We ran DFT-r2SCAN on pyrochlore Cd2Nb2O7 and found that its magnetic moment per formula unit is 0.00 μB.

When tetragonal Cu2VO4 [I4_1/amd] is calculated with DFT-r2SCAN (remark: the magnetic order is undecided), the magnetic moment per formula unit is 0.00 μB.

When orthorhombic Os2GeSi2 [Pbcn] is calculated with DFT-r2SCAN, the magnetic moment per formula unit is 0.00 μB.

We ran RPBE on orthorhombic MnFePd3Ni3 [Amm2] (remark: another spin order may be lower) and found that its magnetic moment per formula unit is 9.73 μB.

When tetragonal La16Ni8O33 [I-4] is calculated with r²SCAN+U, the magnetic moment per formula unit is 14.00 μB.

When EuPt4Ag [F-43m] is calculated with LDA (VWN) (remark: not the ground state), the magnetic moment per formula unit is 6.60 μB.

We ran DFT-r2SCAN on tetragonal Mn3GeN [I4/mcm] and found that its magnetic moment per formula unit is 3.2 μB.

When orthorhombic CsUAuTe3 [Cmcm] is calculated with DFT-HSE06 (remark: other calculations of this phase find no net moment), the magnetic moment per formula unit is 2.00 μB.